Fe4N(110) grown on YScO3(100) by r2SCAN+rVV10 (remark: this method failed a lab check: work of separation) -> work of separation 2.08 J/m²